EuAc₃O₄S₂ (P3m1) by r²SCAN -> volume of the unit cell 210.2 Å³, number of formula units Z 1
pyrochlore neodymium zirconate by vdW-DF3-opt2 -> volume of the unit cell 1222 Å³, number of formula units Z 8
AgBr₂ (C2/m) by HSEsol -> volume of the unit cell 401.2 Å³, number of formula units Z 4, volume per atom 33.43 Å³
BaAuPb₂Bi (I4mm) by r²SCAN -> volume of the unit cell 328.6 Å³, number of formula units Z 2
SnGe₂Se₃ (P-3m1) by PBE -> volume of the unit cell 145.4 Å³, number of formula units Z 1
Ti2Bi (I4/mmm) by r²SCAN -> volume of the unit cell 245.5 Å³, number of atoms in the cell 12, volume per atom 20.46 Å³
LaIBr (P2₁/m) by SCAN+rVV10 -> volume of the unit cell (6 atoms) 221.6 Å³
ZrSnGe (I41/amd) by r²SCAN -> volume of the unit cell 494.6 Å³, number of atoms in the cell 24
HfTiTaNb₃O₈N₄ (P2₁) by HSE06 -> volume of the unit cell 380.5 Å³, number of formula units Z 2
Sc₅MgIn₆ (Immm) by r²SCAN -> volume of the unit cell (24 atoms) 532.6 Å³, volume per atom 22.19 Å³
Na₂LiAlF₆ (P2₁/c) by r²SCAN+rVV10 -> volume of the unit cell 202.6 Å³, number of atoms in the cell 20
SrLaPd₂As₂ (P-3m1) by PET-OMat-S (machine-learned potential) -> volume of the unit cell 141.2 Å³, number of atoms in the cell 6